Compound  Space group  Functional  Result
TiZn2In  P4/mmm  DFT (r2SCAN)  Im ε_inter at ħω = 0.5 eV 22; Im ε_inter at ħω = 0.75 eV 21; Im ε_inter at ħω = 1 eV 21; Im ε_inter at ħω = 1.25 eV 16; Im ε_inter at ħω = 1.5 eV 18; Im ε_inter at ħω = 2 eV 21
CaPtAl6  P4/mmm  DFT (r2SCAN)  Im ε_inter at ħω = 0.5 eV 50; Im ε_inter at ħω = 0.75 eV 32; Im ε_inter at ħω = 1 eV 27; Im ε_inter at ħω = 1.25 eV 20; Im ε_inter at ħω = 1.5 eV 18; Im ε_inter at ħω = 2 eV 18
Cu4ZnIn  F-43m  DFT (r2SCAN)  Im ε_inter at ħω = 0.5 eV 105; Im ε_inter at ħω = 0.75 eV 19; Im ε_inter at ħω = 1 eV 6.7; Im ε_inter at ħω = 1.25 eV 4.3; Im ε_inter at ħω = 1.5 eV 13; Im ε_inter at ħω = 2 eV 15
Sc5NiZn4  P4/mmm  DFT (r2SCAN)  Im ε_inter at ħω = 3 eV 11; Im ε_inter at ħω = 5 eV 8.1
Sr3Mg7Au4  C2/m  DFT (r2SCAN)  Im ε_inter at ħω = 0.5 eV 100; Im ε_inter at ħω = 0.75 eV 66; Im ε_inter at ħω = 1 eV 40; Im ε_inter at ħω = 1.25 eV 28; Im ε_inter at ħω = 1.5 eV 20; Im ε_inter at ħω = 2 eV 11
Ta2NbMo  Fm-3m  DFT (r2SCAN)  Im ε_inter at ħω = 3 eV 19; Im ε_inter at ħω = 5 eV 20
La2Pt4AgSb3  P-4m2  DFT (r2SCAN)  Im ε_inter at ħω = 0.5 eV 55; Im ε_inter at ħω = 0.75 eV 35; Im ε_inter at ħω = 1 eV 21; Im ε_inter at ħω = 1.25 eV 18; Im ε_inter at ħω = 1.5 eV 17; Im ε_inter at ħω = 2 eV 15
AgCoTe4  C2/m  r²SCAN+rVV10  Im ε_inter at ħω = 3 eV 13; Im ε_inter at ħω = 5 eV 5.4
AuGaSi  C2/m  DFT (r2SCAN)  Im ε_inter at ħω = 0.5 eV 40; Im ε_inter at ħω = 0.75 eV 33; Im ε_inter at ħω = 1 eV 31; Im ε_inter at ħω = 1.25 eV 32; Im ε_inter at ħω = 1.5 eV 32; Im ε_inter at ħω = 2 eV 29
LaSc2Cu  P4/mmm  DFT (r2SCAN)  Im ε_inter at ħω = 3 eV 6.5; Im ε_inter at ħω = 5 eV 7.0
Hf2ZnIn  P4/mmm  DFT (r2SCAN)  Im ε_inter at ħω = 0.5 eV 67; Im ε_inter at ħω = 0.75 eV 40; Im ε_inter at ħω = 1 eV 21; Im ε_inter at ħω = 1.25 eV 19; Im ε_inter at ħω = 1.5 eV 16; Im ε_inter at ħω = 2 eV 16
Y2Rh  Pnma  DFT (r2SCAN)  Im ε_inter at ħω = 0.5 eV 53; Im ε_inter at ħω = 0.75 eV 39; Im ε_inter at ħω = 1 eV 25; Im ε_inter at ħω = 1.25 eV 22; Im ε_inter at ħω = 1.5 eV 20; Im ε_inter at ħω = 2 eV 14
Ta2Pt9Cu  P4/mmm  DFT (r2SCAN)  Im ε_inter at ħω = 0.5 eV 25; Im ε_inter at ħω = 0.75 eV 26; Im ε_inter at ħω = 1 eV 40; Im ε_inter at ħω = 1.25 eV 48; Im ε_inter at ħω = 1.5 eV 45; Im ε_inter at ħω = 2 eV 33
Ca5Cu3  I4/mcm  DFT (r2SCAN)  Im ε_inter at ħω = 0.5 eV 67; Im ε_inter at ħω = 0.75 eV 57; Im ε_inter at ħω = 1 eV 38; Im ε_inter at ħω = 1.25 eV 22; Im ε_inter at ħω = 1.5 eV 14; Im ε_inter at ħω = 2 eV 7.3
La3Sc2Se7  C2/m  r²SCAN+rVV10  Im ε_inter at ħω = 3 eV 5.6; Im ε_inter at ħω = 5 eV 9.1
BaIr4In6  I-42m  DFT (r2SCAN)  Im ε_inter at ħω = 0.5 eV 75; Im ε_inter at ħω = 0.75 eV 43; Im ε_inter at ħω = 1 eV 23; Im ε_inter at ħω = 1.25 eV 21; Im ε_inter at ħω = 1.5 eV 19; Im ε_inter at ħω = 2 eV 12